Computed values

Cr2NbWN4 [P3m1], (0001) in-plane biaxial strain of +1.6% by PET-OMat-S (machine-learned potential) → volume 12 Å^3/atom
Mo3NiB3 [Cmcm] by r2SCAN → resistivity × MFP, worst axis 15.5 ×10⁻¹⁶ Ω m²
TaCo3 [P63/mmc] by r2SCAN → ρ_calc 12.46 g/cc, density of states at the Fermi level 0.599 per eV per atom [measured: TaCo3 (α, Cu3Au type, Pm-3m): density 12.25 g/cm³ (X-ray density, metastable phase, X-ray diffraction)]
B4C [Cm] by r2SCAN → mean net atomic charge of B from Bader analysis 0.61 e, mean net atomic charge of C from Bader analysis -2.46 e
I-Cu2WS4 by r2SCAN+rVV10 → ρ_calc 4.96 g/cc, energy above the convex hull of competing phases 39 meV/atom, cohesive energy per atom 4.66 eV atom⁻¹
Be2SiO4 [R-3] by r2SCAN → ε_∞ (r2SCAN) 2.74
CsK2In3F12 [R-3m] by r2SCAN → volume 19 Å^3/atom
amorphous As36Ga19Se45 by r2SCAN+rVV10 (remark: a learned potential made the glass; this method failed its lab check; its conductivities tend to be low) → Allen-Feldman thermal conductivity at 600 K 0.181 W/m·K
In4Al3As2Sb5 [Cm], Pb substituting for In (site 3 of 4), 1 in 12 by AM05 (remark: doubtful: it includes the strain energy of another functional's geometry) → substitutional energy 1.0 eV
BaGa2UCl8 [Pmmm] by r2SCAN+rVV10 shifted to the HSE06 gap → calculated optical absorption onset relative to E_g 0.10 eV, direct absorption onset at α = 10 μm⁻¹ 4.82 eV, optical absorption coefficient for vertical transitions at a wavelength of 589 nm 0.34 per μm, ideal solar conversion efficiency of a 0.5 micron thick PV cell without phonon-assisted absorption 16.6 %
C4H8F4MoN2O4Zn [P3121] by r2SCAN+rVV10 shifted to the HSE06 gap → ordinary refractive index at 589 nm 1.72, refractive index n_c at 589 nm 1.77
SiTe [Cmc21] by r2SCAN+D4 → shear modulus of elasticity 17 GPa, Young's modulus (Y) 43 GPa